Within r2SCAN, a neutral missing boron atom in Sr2BN2F [Pnma] (in the boron-rich limit) is found to have a defect formation energy (no ionic relaxation) of 7.87 eV and a ΔM_net of 1 Bohr magnetons. Within PBEsol, MgZrZn [P4/nmm] is found to have a V/N of 19.1 A^3/atom.